Simulation summary

| Crystal | Space group | Functional | Remark | Formation energy [eV/atom] | observed |
|---|---|---|---|---|---|
| Sr₂Nb₂O₇ (strontium pyroniobate) | Imma | r²SCAN | - | -3.2 | - |
| NaLuF4 | I41/a | GGA-PBE | - | -3.6 | - |
| ZnSeO4 | Pnma | r2SCAN+rVV10 | - | -1.1 | ZnSeO4 (phase not stated): formation enthalpy = -674 kJ/mol |
| LiSrBi₂Br | Pmmn | r2SCAN+rVV10 | - | -1.1 | - |
| Sr₄FeBe(CN)₄ | C2/m | r²SCAN | - | -0.5 | - |
| AgCuS (copper silver sulfide) | Cmcm | r²SCAN | - | -0.2 | - |
| ScNbO₃ | R32 | r²SCAN | - | -3.0 | - |
| VCoB₃ | Cmcm | GGA-PBE | - | -0.3 | - |
| KLiWCl₆ | Pmmm | r2SCAN+U | - | -1.4 | - |
| AgBiSCl2 | Cmcm | HSE | - | -0.7 | - |
| LiCa₂BC₂ | P4/mbm | r²SCAN | - | -0.1 | - |
| Zn₄AlPS₄ | Imm2 | r²SCAN | - | -0.9 | - |
| zinc blende cobalt mononitride | - | vdW-DF-cx | doubtful: it includes the strain energy of another functional's geometry | -0.2 | - |
| Gd₂Ni₂Pb | P4/mbm | r²SCAN | - | -0.4 | - |
| LaAl₂As₂ | P3̄m1 | r²SCAN | - | -0.7 | - |
| KCuAlF₆ | P4̄2₁m | r2SCAN+rVV10 | - | -3.0 | - |
| SiSeS | I2₁2₁2₁ | r²SCAN | - | -0.6 | - |
| LaNiPO | P4/nmm | r²SCAN | - | -2.1 | - |
| Ga2AlNAs2 | I-4m2 | PET-OMat-S (machine-learned potential) | - | -0.2 | - |
| IrZn | P-6m2 | r²SCAN | - | -0.2 | - |
| NbRuRhGa | P4mm | r²SCAN | - | -0.5 | - |
| IrCuGa₂ | P4/mmm | r²SCAN | - | -0.2 | - |
| Tb2S3 | Cmcm | r²SCAN | - | -2.4 | - |
| Pt₃Ni₂ | P3̄m1 | r²SCAN | doubtful: it includes the strain energy of another functional's geometry | 0.1 | - |
| LiSrGaAs2 | P3m1 | r²SCAN | - | -0.9 | - |
| Th₃Si(P₂O₇)₄ | P1 | r²SCAN | - | -2.8 | - |
| LaTeCl | Pnma | GGA-PBE | - | -2.0 | - |
| Gd3ScS6 | Pmn21 | GGA-PBE | - | -2.0 | - |
| MgCd₂TeO₆ | R3 | HSE | - | -1.5 | - |
| Zr₃Al | Pm3̄m | GGA-PBE | doubtful: it includes the strain energy of another functional's geometry | -0.3 | - |
| TiNbN2 | P-3m1 | AM05 | doubtful: it includes the strain energy of another functional's geometry | -1.5 | - |
| Na₄Cu₂Hg₅S₈ | C2/m | r²SCAN | - | -0.6 | - |